Calculated properties

Crystal	Space group	Theory	Result
spinel nickel germanate	-	r2SCAN+U	net magnetic moment 0.00 μB/atom
SrMg₂Zn₂Ga₂	R3̄m, #166	DFT (r2SCAN)	mean interband ε2 from 800 to 2500 nm 18
SmAgAs₂	Pnma, #62	DFT (r2SCAN)	colour CIELAB (L*) 75; colour CIELAB (a*) -1; colour CIELAB (b*) 0.00; colour CIELAB (C*) 1
Sr₂Ga	I4/mmm, #139	r2SCAN+rVV10	formation energy -0.31 eV/atom